Simulation summary

When Rb2BaPb2UO9 (P-3c1) (temperature: 900, bands: hse06, carriers: electrons, doping: 19) is calculated with r2SCAN's bands fitted to HSE06's (with spin-orbit coupling), the band-gap energy of the bands employed, from HSE06 with spin-orbit coupling (SOC) is 1.84 eV.